* RbW2O6 (space group R3m, no. 160), spin polarization neglected: r²SCAN enthalpy of formation -2.31 eV atom⁻¹
* P4/mmm PdHg(110) on P21 Te2O5(001): r²SCAN+rVV10 (remark: this method failed a lab check: work of separation) work of separation W_sep 0.51 J/m²
* C6H6ClNO2 (space group P21/m): r²SCAN+rVV10 mean Bader charge on carbon atoms 0.47 e, mean Bader charge on hydrogen atoms 0.29 e, mean Bader charge on oxygen atoms -1.23 e, mean Bader charge on nitrogen atoms -1.35 e, mean Bader charge on chlorine atoms -0.77 e
* Ba2Mg(BO3)2 (space group R-3m, no. 166), La at the Ba position: r²SCAN with HSE06 band edges (+1/0) defect level above the top of the valence band 5.24 eV, (+1/0) defect level below the bottom of the conduction band 1.37 eV, (0/−1) defect level above the top of the valence band 5.73 eV, (0/−1) defect level below the bottom of the conduction band 0.88 eV
* orthorhombic SiS2 (space group Ibam), electrons: HSE06+SOC Seebeck coefficient S at T = 600 K and doping concentration 1e+18 cm⁻³ -625 uV/K, Seebeck coefficient S at T = 600 K and doping concentration 1e+19 cm⁻³ -427 uV/K, Seebeck coefficient S at T = 600 K and doping concentration 1e+20 cm⁻³ -234 uV/K, Seebeck coefficient S at T = 600 K and doping concentration 1e+21 cm⁻³ -76 uV/K
* RuCo (space group Pmma, no. 51), with the lattice vectors of RuIr: BEEF-vdW net magnetization 0.78 Bohr magnetons per atom
* SrNi6Ge4 (space group P-6m2, no. 187): r²SCAN enthalpy of formation -0.34 eV atom⁻¹
* Hf(0001) on SrHfO3(001) (orthorhombic perovskite structure): r²SCAN+rVV10 with HSE06 band edges φBn 1.05 eV
* Hf3TaN2 (space group Cmcm, no. 63): r²SCAN enthalpy of formation -1.24 eV atom⁻¹
* Co5Ga (space group C2/m, no. 12): r²SCAN ρλ product along the least favorable axis 11.3 ×10⁻¹⁶ Ω m², charge-current spin polarization Pj 76 %
* K2LiInBr6 (space group P21/c): r²SCAN+rVV10 occupied Br 4p band centre relative to the VBM -1.03 eV
* As2Te2S (space group R-3m, no. 166): r²SCAN+rVV10 mean atomic volume 25.7 Å3/atom
* Ba3GeO5 (space group P-43m, no. 215): rigid-ion Morse (force field) lowest q = 0 optical phonon frequency ν_opt (minus sign if imaginary) 45.68 1/cm
* SrAu2GeS4 (space group I222, no. 23): r²SCAN NLO coefficient d_powder 9.63 pm/V, d_max for E(2ω) ∥ E(ω) 13.2 pm/V, nonlinear optical Miller delta δM 0.064 pm/V
* La3Pt4Ge4 (space group Immm): r²SCAN DOS at the Fermi level 0.60 per eV per atom
* MgGa2GeN4 (space group I-42m, no. 121), self-localized hole: r²SCAN (remark: no self-trapped carrier was found) EST 0.00 eV
* Na2LaReN4 (space group Pmn21): r²SCAN enthalpy of formation -0.80 eV atom⁻¹
* VO(AsO4) (space group Pnma, no. 62): r²SCAN+U enthalpy of formation -1.82 eV atom⁻¹
* Ba6PtAgIn (space group P312, no. 149): r²SCAN number of interstitial electrons per formula unit 0.04
* Ca0.5Pb0.5Sn0.75Ge0.25O3/LaAlO3 heterojunction (substrate: NdGaO3(001)): a dielectric-dependent hybrid+SOC (remark: this method failed a lab check: barrier for electrons) conduction band discontinuity ΔEc (positive if higher in LaAlO3) 1.379 eV
* Hf3CuZn2 (space group P4/mmm, no. 123): r²SCAN principal EFG component Vzz at the Cu site -0.80 ×10²¹ V/m², asymmetry parameter of the electric field gradient at Cu 0.00, magnitude of the Cu quadrupole coupling constant 4.23 MHz, highest NQR transition frequency for Cu 2.11 MHz, principal EFG component Vzz at the Zn site -0.14 ×10²¹ V/m², asymmetry parameter of the electric field gradient at Zn 0.00
* SrPdRhGe2 (space group I-4m2, no. 119): GGA-PBEsol lowest q = 0 optical phonon frequency ν_opt (minus sign if imaginary) 114.1 1/cm, phonon-limited in-plane resistivity ρab at 300 K 30.12 μΩ cm, phonon-limited resistivity along the c axis at 300 K 27.59 μΩ cm, electron-phonon coupling constant λ 0.429, 300 K electron mean free path 5.235 nm
* La2Ir4CuGe3 (space group P-4m2, no. 115): r²SCAN enthalpy of formation -0.76 eV atom⁻¹
* Cs2PbTe2 (01-1) (space group P-1, no. 2): r²SCAN surface formation energy 0.10 J/m²